First-principles data

According to DFT (r2SCAN), ArSi3O6 (space group I41/amd, no. 141) has a net magnetization of 0.00 μB/atom.

At the DFT (r2SCAN) level, Sc2NF3 (space group Pn-3m, no. 224) shows a K0 of 159 GPa.

According to DFT-PBE, Cs2ZnSn4 (space group P2/c, no. 13) has a formation energy per atom of -0.20 eV per atom.

According to DFT (r2SCAN), LiCo4Se4 (space group Pmm2, no. 25) has a net magnetization of 0.00 μB/atom.